Simulation summary

Holes in ZnBeSe2 (Pna21) was studied in HSE06 + spin-orbit coupling, where its maximum PF/τ at room temperature with a Seebeck coefficient of at least 100 μV/K in magnitude equals 5.3 ×10¹⁰ W/(m K² s).
Within r²SCAN + spin-orbit coupling, electrons in the conduction band of X1-Lu$_{2}$O$_{5}$Si is found to have a maximum power factor divided by relaxation time at room temperature of 2.8 ×10¹⁰ W/(m K² s), a maximum power factor divided by relaxation time at 600 K of 7.5 ×10¹⁰ W/(m K² s) and a maximum power factor divided by relaxation time at 900 K of 13 ×10¹⁰ W/(m K² s).